Crystal, Space group, System, Theory, Remark, Result
CaGa₂Se₂S₂, Cccm, mobile holes (h⁺), HSE06+SOC, -, maximum S²σ/τ at 300 K 8.7 ×10¹⁰ W/(m K² s); maximum S²σ/τ at 600 K 21 ×10¹⁰ W/(m K² s); maximum S²σ/τ at 900 K 34 ×10¹⁰ W/(m K² s)
Fe₂Rh₄Ir₃, C2/m, -, r2SCAN meta-GGA, -, N_3d(EF) of Fe in states/(eV·Fe atom) 0.55; N_4d(EF) of Rh in states/(eV·Rh atom) 0.77; N_5d(EF) of Ir in states/(eV·Ir atom) 0.82
C₁₃H₁₇BCl₂N₂, Cc, -, r2SCAN+rVV10 shifted to the HSE06 gap, -, direct-transition absorption onset at α = 1 × 10⁴ cm⁻¹ 4.95 eV; calculated E_onset − Eg 0.01 eV; direct-transition absorption onset at α = 10 × 10⁴ cm⁻¹ 5.01 eV; absorption coefficient at 589 nm from direct transitions 0.00 per μm; ideal solar conversion efficiency of a 0.5 micron thick PV cell without phonon-assisted absorption 0.0 %
La₆IrO₁₂, R3̄, 600 K, r2SCAN meta-GGA, -, median MFP of heat-carrying phonons 18 nm; v_median of heat-carrying phonons 2.6 km/s; κ-weighted median phonon relaxation time 7.3 ps
Sc2HfGaC, P4/mmm, -, PET-OMAD-S (machine-learned potential), -, second-order elastic constant C44 71.91 GPa; Hill-averaged Poisson ratio 0.197; longitudinal acoustic velocity (polycrystalline average) 5.776 km/s; transverse acoustic velocity vT in polycrystalline form 3.548 km/s; Debye temperature from elastic constants 451.9 K
CaSnO₂, Pmmn, -, rev-vdW-DF2, without LO-TO splitting, maximum zone-center phonon frequency (no LO-TO splitting) 667 cm^-1
Mg3MoN4, Pmn21, "interstitial N, in equilibrium with the phases into which the crystal would decompose", r2SCAN with HSE06 band edges, further charges may be stable, formation energy E_f of the defect with charge +2 for a Fermi level at the top of the valence band 1.61 eV; formation energy E_f of the defect with charge +1 for a Fermi level at the top of the valence band 2.25 eV; formation energy E_f of the defect with charge 0 for a Fermi level at the top of the valence band 3.70 eV; formation energy E_f of the defect with charge -1 for a Fermi level at the top of the valence band 6.62 eV; formation energy E_f of the defect with charge -2 for a Fermi level at the top of the valence band 11.32 eV
Pd₃Ir₃GeSi₂, P6̄, keeping the Pd₃Ni₃GeSi₂ lattice, BEEF-vdW, -, D(E) averaged from about 0.2 eV below to about 0.2 eV above EF 0.623 states/eV per atom
NbAs₂, C2/m, initial structure: C2, PET-OMat-S (machine-learned potential), -, polycrystalline shear modulus in the Voigt-Reuss-Hill approximation 69.95 GPa; Young's modulus (Voigt–Reuss–Hill average) 173.2 GPa; ΔE relative to C2/m 0.00 meV per atom; Hill-averaged Poisson ratio 0.238; longitudinal acoustic velocity (polycrystalline average) 5.303 km/s; transverse acoustic velocity vT in polycrystalline form 3.111 km/s
palmierite-type Ba₃Nb₂O₈, -, (011̄5) surface, r2SCAN meta-GGA, -, surface energy γ 0.63 J/m2
NaLa₂TaS₄O₂, P1, -, GGA-PBEsol, -, E_form -2.15 eV per atom
AgGaSiSe₄, I4̄, 300 K, r2SCAN+rVV10, -, phonon thermal conductivity along the a axis 2.2 W m-1 K-1; lattice thermal conductivity κl in the b direction 2.2 W m-1 K-1; lattice thermal conductivity along [001] 2.3 W m-1 K-1
CoAgAl₂, I4̄m2, "Ni dopant on a Co site, site fraction 1/9", GGA-PBEsol, -, D(E) averaged from about 0.4 eV below to about 0.4 eV above EF 0.428 states/eV per atom
AgGaSiS₄, I4̄, vacant Si site, r2SCAN with HSE06 band edges, further charges may be stable, charge-state transition level (+2/0) referenced to the VBM 0.68 eV; charge-state transition level (+2/0) under the CBM 2.88 eV; charge-state transition level (0/-2) referenced to the VBM 2.14 eV; charge-state transition level (0/-2) under the CBM 1.42 eV; charge-state transition level (-2/-4) referenced to the VBM 2.94 eV; charge-state transition level (-2/-4) under the CBM 0.61 eV
TiO2-terminated strontium titanate (001) (cubic perovskite structure) with a titanium aluminide (101) overlayer, -, -, r2SCAN+rVV10 with HSE06 band edges, -, electron barrier height 0.0452 eV
BaIn₂Sb, P4mm, -, BEEF-vdW, -, D(E) averaged from about 0.4 eV below to about 0.4 eV above EF 0.300 states/eV per atom
AgF, Pmmn, -, r2SCAN meta-GGA, -, reflectance (λ = 450 nm) 14 %; reflectance (λ = 550 nm) 15 %; reflectance (λ = 633 nm) 16 %; reflectance (λ = 650 nm) 16 %
I41/amd WB(001) on I4/mmm Pa(101), -, -, r2SCAN+rVV10, -, interfacial work of separation 4.27 J/m2; shortest interatomic distance across the interface 2.46 Å; CPD 1.04 eV
InMoO₃, R32, -, r2SCAN+U, -, net spin moment 0.00 μB/atom
TiPdIrAu, I4̄m2, keeping the TiPdNiAu lattice, r2SCAN meta-GGA, -, lowest zone-centre optic mode frequency (negative when imaginary) 126.3 cm^-1; ab-plane electron-phonon resistivity at 300 K 17.32 μΩ-cm; phonon-induced electrical resistivity in the c direction at 300 K 10.28 μΩ-cm; EPC constant λ 0.271; electronic mean free path at T = 300 K 10.08 nm
La₂AgPt₅Al₄, Cmmm, -, rSCAN, doubtful, D(E) averaged from about 0.4 eV below to about 0.4 eV above EF 0.463 states/eV per atom
C₂H₆NI₂, P1̄, -, r2SCAN+rVV10, -, per-atom electron population of the occupied C(2p) states 2.8; DOS-weighted average of E − E_VBM over occupied C 2p states -6.32 eV; per-atom electron population of the occupied H(1s) states 0.6; DOS-weighted average of E − E_VBM over occupied H 1s states -6.70 eV; per-atom electron population of the occupied N(2p) states 3.3; DOS-weighted average of E − E_VBM over occupied N 2p states -8.45 eV
MoSi₂N₄/In2Se3-oct bilayer, -, -, r2SCAN+rVV10, -, interfacial binding energy (Eb) 16.36 meV/Å^2; interlayer separation 3.422 Å; interface dipole Δ -0.295 eV
MnOF₂, C2/m, -, r2SCAN+U+rVV10, -, mean Bader basin volume V_Bader of Mn 10.7 Å3; mean Bader basin volume V_Bader of O 15.6 Å3; mean Bader basin volume V_Bader of F 15.2 Å3
HfMnAl, Amm2, -, PBEsol+DMFT at 600 K with a fixed double counting, -, "DMFT magnetic-ion character of the band-edge states (lesser of the two edge values, 0 if there is no gap or a broad band defines it) 0.00 %"
BaAgPdF₆, P1, -, r2SCAN meta-GGA, -, vibrational free energy at 50 K 39 meV per atom; vibrational free energy at 100 K 35 meV per atom; vibrational free energy at 200 K 17 meV per atom; vibrational free energy at 298 K -12 meV per atom; vibrational free energy at 600 K -139 meV per atom; vibrational free energy at 1000 K -367 meV per atom
SrMg₃TiN₄, I4₁/a, "vacant Ti site, at the chemical potential limit most favorable to the defect", r2SCAN with HSE06 band edges, -, formation energy E_f of the defect with charge +4 for a Fermi level at the top of the valence band 1.40 eV; formation energy E_f of the defect with charge +3 for a Fermi level at the top of the valence band 1.61 eV; formation energy E_f of the defect with charge +2 for a Fermi level at the top of the valence band 2.74 eV; formation energy E_f of the defect with charge +1 for a Fermi level at the top of the valence band 4.41 eV; formation energy E_f of the defect with charge -1 for a Fermi level at the top of the valence band 7.93 eV; formation energy E_f of the defect with charge -2 for a Fermi level at the top of the valence band 9.75 eV
Y3Mg3CuSn2, P-62m, -, r2SCAN meta-GGA, -, B0 65 GPa
CdSSe (88.6% Se), P6₃mc, configurationally random alloy, r2SCAN+rVV10, -, E_form -0.73 eV per atom
Te in place of Ge or Si at the interface of Si0.75Ge0.25 on Si(001), -, 1.69×10¹⁴ per cm², r2SCAN meta-GGA, the alloy is an ordered stand-in, "E(Si site, interior of Si) − E(main interface site) 0.05 eV; energy change on moving the solute from the main interface site to a substitutional site in the 6th Si atomic layer 0.05 eV; energy at the substitutional site in the third Si atomic layer relative to the main interface site 0.00 eV; E_rel (substitutional, Si atomic layer 2, main interface site = 0) 0.04 eV; substitutional impurity energy in the first atomic plane of silicon, referenced to the principal interfacial site 0.08 eV; energy difference ΔE (Ge site in the 2nd Si₀.₇₅Ge₀.₂₅ atomic plane minus main interfacial site) 0.06 eV"
Tm₅In₃, P6₃/mcm, -, r2SCAN meta-GGA, -, colour parameter L* 80; a* coordinate in CIELAB color space -4; CIELAB b* 12; C*ab 13
Ta₂NbW₈, C2/m, -, r2SCAN meta-GGA, "metallic, and in good metals electrons carry most of the heat", ratio of bulk to shear moduli (K/G) 2.27; vl 5.03 km/s; transverse wave speed cT 2.65 km/s; Debye-averaged speed of sound 2.96 km/s; ΘD 347 K; amorphous limit of the lattice thermal conductivity 0.89 W m-1 K-1